infinite-layer CaCuO2 by GGA-PBEsol => a-axis lattice constant 3.817 Å, lattice constant c 3.150 Å, crystallographic density Dx 4.908 g cm⁻³, average nearest-neighbor distance 2.050 Å [experiment: a = 3.85, c = 3.16 Å (tetragonal)]
MnTl2SnPo4 [I-42m, No. 121] by r2SCAN+rVV10 => magnetic moment 0.00 μ_B/atom
MnNi3PtCu [C2, No. 5] by r²SCAN => magnetic moment 1.01 μ_B/atom
BaSb2Se2S2 [P-1, No. 2] by r²SCAN => static dielectric constant 12.0
NaAl3Ge2O9 [P-3] by r²SCAN => crystallographic density Dx 4.57 g cm⁻³, energy relative to competing phases 64 meV per atom, E_coh 5.55 eV atom⁻¹
Bi2Ti3As2O12 [R3, No. 146] by r²SCAN => magnetic moment 0.00 μ_B/atom
SiC [P3m1], -1% uniaxial strain along [1-100] by GGA-PBEsol => strain averaged over the two transverse directions 0.146 %
alpha-tin monoxide, atomically thin sheet, 2 layers thick by r2SCAN+D3(BJ) => cleavage energy Ecl 0.49 J/m^2
Ti2TaRu3 [P4/mmm, No. 123] by GGA-PBEsol => lowest zone-center optical phonon frequency (negative if imaginary) 94.68 cm^-1, e-ph resistivity at room temperature (I ∥ ab) 26.31 μΩ-cm, 300 K lattice-scattering resistivity along c 33.78 μΩ-cm, electron-phonon coupling parameter 0.537, electron mean free path at room temperature 8.979 nm
KMgH3 [Pm-3m] by GGA-PBEsol => elastic stiffness constant C44 39.27 GPa, Hill-averaged Poisson ratio 0.150, polycrystalline longitudinal sound velocity 6.838 km s⁻¹, polycrystalline transverse sound velocity 4.389 km s⁻¹, ΘD (elastic) 618.4 K
RhAs3 (rhodium triarsenide) [Im-3, No. 204] by r2SCAN+rVV10 => main component Vzz of the arsenic EFG tensor -14.09 10²¹ V/m², asymmetry parameter of the electric field gradient at the arsenic site 0.65, ν_NQR(⁷⁵As) 56.57 MHz, ⁷⁵As quadrupolar coupling constant CQ 105.98 MHz
Ti2CoRuPt2Cu2 [Pmmm, No. 47], 2/2 superlattice by GGA-PBEsol => theoretical energy gap 0.00 eV
ZnFe3O6 [R3] by r2SCAN+U (remark: the magnetic order is undecided) => magnetic moment 0.10 μ_B/atom
BaB2O3F2 [P31m, No. 157] by r²SCAN => crystallographic density Dx 4.67 g cm⁻³, energy relative to competing phases 16 meV per atom, E_coh 6.28 eV atom⁻¹
zincblende beryllium selenide, under an applied pressure of 20 GPa by GGA-PBEsol => Hill-averaged Poisson ratio 0.315, polycrystalline longitudinal sound velocity 6.765 km s⁻¹, polycrystalline transverse sound velocity 3.517 km s⁻¹, ΘD (elastic) 484.7 K
TaVO4 [Cmmm] by r²SCAN => magnetisation μ0M 0.00 T
RbLiY2S4 [R-3m, No. 166] by HSE06 => theoretical min. direct gap 3.91 eV
GdS2 (gadolinium disulfide) [P4/nmm, No. 129] by GGA-PBE => mean atomic volume 20.3 Å³/atom
Ba2ThO4 [C2/m, No. 12] by r²SCAN => mean atomic volume 20.1 Å³/atom
1T-Li2NiO2 by r²SCAN => crystallographic density Dx 4.20 g cm⁻³, energy relative to competing phases 30 meV per atom, E_coh 4.35 eV atom⁻¹
YHCl [R-3m, No. 166] by r2SCAN+rVV10 => plasma energy (minimum over polarisation directions) 0.43 eV, solar absorptance of a flat surface 70 %, localized surface plasmon resonance quality factor −ε1/ε2 at 633 nm 0.00, optical reflectivity at a wavelength of 633 nm 32 %
Cu2MnAl-type Ti2CoGa by r²SCAN => crystallographic density Dx 6.41 g cm⁻³, energy relative to competing phases 36 meV per atom, E_coh 4.68 eV atom⁻¹, DOS at the Fermi level 0.19 per eV per atom
WReB [C2/m, No. 12] by r²SCAN => magnetic moment 0.00 μ_B/atom
MoP2Se2 [P3m1] by r2SCAN+D4 => magnetic moment 0.00 μ_B/atom
PdAuSnSb [P3m1, No. 156] by GGA-PBEsol => ΘD (elastic) 204.0 K
Co3AgN [Pm-3m], double counting: fixed, kelvin: 600 by PBEsol+DMFT at 600 K with a fixed double counting, paramagnetic => paramagnetic DMFT band gap 0.0 eV, ratio of the DMFT effective mass to the band mass 3.4, electronic specific heat coefficient γ per formula unit from dynamical mean-field theory 131.2 mJ/(mol K²), largest screened local moment along one axis from paramagnetic DMFT 1.0 μB, largest equal-time local moment along one axis in DMFT 1.65 μB
defect chalcopyrite cadmium gallium selenide by G₀W₀@r2SCAN => theoretical difference between the direct and fundamental G0W0 band gaps without excitonic effects 0.00 eV
NdZnSbO [P4/nmm, No. 129] by r²SCAN => formation energy from the elements -1.86 eV atom⁻¹
In3GaSe3S [P3m1, No. 156], point defect Si_Ga, 1/4 substitution by LDA (remark: doubtful: it includes the strain energy of another functional's geometry) => substitutional energy 1.56 eV
KZn(BH4)Cl2 [P2_1/m, No. 11] by r2SCAN+rVV10 => mean atomic volume 16.3 Å³/atom
RbNaPbO3 [C2/c] by r2SCAN+rVV10 => magnetic moment 0.00 μ_B/atom
zinc-blende GaAs [F-43m], at 8 GPa by PBE0@PBE => theoretical energy gap 2.51 eV [experiment: GaAs (F-43m) at ambient pressure: band gap 1.4 eV (300 K)]